Calculated properties

| crystal | space group | system | method | remark | result |
|---|---|---|---|---|---|
| NbW2Mo | Immm | - | DFT (r2SCAN) | - | Vzz(Mo) 3.68 ×10²¹ V/m²; asymmetry parameter η of the Mo EFG tensor 0.52; Mo quadrupolar coupling magnitude 1.96 MHz; position of the highest-frequency peak in the molybdenum NQR spectrum 0.560 MHz |
| AgCu2PSe4 | I-4 | - | hybrid DFT (HSE06) | - | calculated band-gap energy 0.94 eV |
| glassy hafnium yttrium strontium oxide (Hf0.7Y0.22Sr0.08O1.81) | - | - | r2SCAN+rVV10 | a learned potential made the glass | mass density (ρ) 8.18 g/cm³ |
| La0.8Sr0.2O1.4 deposited on GaN | - | - | r2SCAN with hybrid band edges | a learned potential made the glass | valence-band offset ΔEv (barrier for holes from GaN into La0.8Sr0.2O1.4) 0.085 eV |
| double perovskite Sr2ZnWO6 | P2_1/c | lithium-for-zinc substitution, growth conditions most conducive to defect formation | r2SCAN with HSE06 band edges | The perfect crystal gains by a distortion that a defect or a carrier set off in another calculation, so it is probably unstable at 0 K, and these numbers are for the undistorted form | defect formation energy at the valence band maximum (q = -1) 1.90 eV |
| GaH2(BH4) | C2/c | - | r2SCAN+rVV10 | - | C44 4.6 GPa; C55 8.2 GPa; C66 5.9 GPa; C15 5.2 GPa; C25 1.8 GPa; C35 5.4 GPa |
| Y2Si5 | Pmmn | - | DFT (r2SCAN) | - | net magnetization 0.00 μB/atom |
| P-6m2 WC(10-10) on P212121 As2O5(100) | - | - | r2SCAN+rVV10 | this method failed a lab check: work of separation | work of separation 1.58 J/m^2 |